Simulation summary

r2SCAN with HSE06 band edges run on caesium hexafluoroantimonate (CsSbF6) (R-3), H_i, in the growth that favours it most (remark: further charges may be stable) finished: formation energy in the +1 charge state with the Fermi level at the valence band maximum = -3.56 eV, formation energy in the 0 charge state with the Fermi level at the valence band maximum = 2.01 eV, formation energy in the -1 charge state with the Fermi level at the valence band maximum = 7.89 eV
r2SCAN with HSE06 band edges run on orthorhombic Sr2Si (Pnma), La on Sr's site, site 4c at 0.15 0.25 0.58, in the growth that favours it most (remark: further charges may be stable) finished: formation energy in the +1 charge state with the Fermi level at the valence band maximum = -0.62 eV, formation energy in the 0 charge state with the Fermi level at the valence band maximum = 0.19 eV
r2SCAN with HSE06 band edges run on digallium trisulfide (Ga2S3) (Imm2), Si_Ga, in the growth that favours it most finished: formation energy in the +1 charge state with the Fermi level at the valence band maximum = -0.45 eV, formation energy in the -1 charge state with the Fermi level at the valence band maximum = 3.80 eV
r2SCAN+rVV10 with HSE06 band edges run on Mg2Al2S5 (P-3m1), S vacancy, site 1a at 0 0 0, in the growth that favours it most finished: formation energy in the +2 charge state with the Fermi level at the valence band maximum = -2.17 eV
r2SCAN with HSE06 band edges run on Ba3Sc4O9 (R-3m), Sc vacancy, site 6c at 0 0 0.28, in the growth that favours it most (remark: further charges may be stable) finished: formation energy in the +3 charge state with the Fermi level at the valence band maximum = 2.81 eV, formation energy in the +2 charge state with the Fermi level at the valence band maximum = 2.95 eV, formation energy in the +1 charge state with the Fermi level at the valence band maximum = 3.54 eV, formation energy in the 0 charge state with the Fermi level at the valence band maximum = 4.96 eV, formation energy in the -1 charge state with the Fermi level at the valence band maximum = 6.25 eV, formation energy in the -2 charge state with the Fermi level at the valence band maximum = 7.31 eV
r2SCAN with HSE06 band edges run on yttrium orthoscandate (YScO3) (P6_3cm), O_i, in the growth that favours it most finished: formation energy in the +1 charge state with the Fermi level at the valence band maximum = 1.44 eV, formation energy in the 0 charge state with the Fermi level at the valence band maximum = 2.23 eV, formation energy in the -1 charge state with the Fermi level at the valence band maximum = 4.41 eV, formation energy in the -2 charge state with the Fermi level at the valence band maximum = 6.09 eV
r2SCAN+rVV10 with HSE06 band edges run on ordered AgAlTe1.5Se0.5 (C2), F_Te, site 2a at 0 0.71 0, in the growth that favours it most finished: formation energy in the +1 charge state with the Fermi level at the valence band maximum = 1.28 eV, formation energy in the -1 charge state with the Fermi level at the valence band maximum = 3.42 eV
r2SCAN with HSE06 band edges run on Na4CdU3N8 (R-3m), Cd_U, in equilibrium with the phases into which the crystal would decompose (remark: further charges may be stable) finished: formation energy in the -4 charge state with the Fermi level at the valence band maximum = 7.96 eV
r2SCAN with HSE06 band edges run on BiSb3O9 (P2_1/m), Si_Sb, site 4f at 0.47 0.01 0.7, in equilibrium with the phases into which the crystal would decompose finished: formation energy in the 0 charge state with the Fermi level at the valence band maximum = 2.92 eV, formation energy in the -1 charge state with the Fermi level at the valence band maximum = 4.08 eV
r2SCAN with HSE06 band edges run on ordered Sr0.5Ca0.5F2 (R-3m), Ca_i, in the growth that favours it most (remark: further charges may be stable) finished: formation energy in the +2 charge state with the Fermi level at the valence band maximum = -11.39 eV, formation energy in the +1 charge state with the Fermi level at the valence band maximum = -3.34 eV, formation energy in the 0 charge state with the Fermi level at the valence band maximum = 5.12 eV
r2SCAN+rVV10 with HSE06 band edges run on RbAuSe (Cmcm), Rb vacancy, in the growth that favours it most (remark: further charges may be stable) finished: formation energy in the 0 charge state with the Fermi level at the valence band maximum = 1.09 eV, formation energy in the -1 charge state with the Fermi level at the valence band maximum = 1.49 eV
r2SCAN with HSE06 band edges run on CuInSiS4 (I-4), Mg on In's site, in the growth that favours it most (remark: further charges may be stable) finished: formation energy in the 0 charge state with the Fermi level at the valence band maximum = 1.08 eV, formation energy in the -1 charge state with the Fermi level at the valence band maximum = 1.61 eV